DFT results

Q: What does r2SCAN give for Al3BS6 (Pmn21)?
A: The reflectivity at 58.4 nm (TDDFT) is 8.5 %, the reflectivity at 30.4 nm (TDDFT) is 0.22 %, the TD-DFT optical penetration depth δp at λ = 58.4 nm is 21.0 nm and the TD-DFT optical penetration depth δp at λ = 30.4 nm is 331.2 nm.